DFT results

monoclinic NiCu2Sn4 (C2/m) | HSE06 hybrid DFT | computed band gap: 0.0 eV